DFT results

| Formula | Space group | Theory | Remark | Result |
|---|---|---|---|---|
| 2H-tungsten(IV) telluride | P6₃/mmc | optB88-vdW | - | unit cell volume 161.6 Å³; number of atoms in the cell 6 |
| ScNiZnAl | F-43m | mBEEF | - | unit-cell volume (16 atoms) 235.5 Å³ |
| MgZnO₂ | Pm | DFT-LDA | doubtful: the cell isn't fully relaxed | unit cell volume 186.3 Å³; number of formula units Z 4 |
| YSc3In2N6 | C2/m | DFT-LDA | - | volume of the conventional unit cell 288.2 Å³; number of formula units Z 2 |
| ordered ZnSe₀.₅S₀.₅ | P-4m2 | DFT (PBEsol) | - | unit-cell volume 83.13 Å³; number of atoms in the cell 4 |
| MgCdHgZnTe₄ | Pm | PET-MAD-S 1.6 (machine-learned potential) | - | volume of the conventional unit cell 264.8 Å³; number of formula units Z 1 |
| CaCo₂Si₂ | I4/mmm | DFT (PBEsol) | - | cell volume V 145.1 Å³; number of atoms in the cell 10 |
| HfPtSi | F-43m | SCAN+rVV10 | - | cell volume 216.8 Å³; number of atoms in the cell 12 |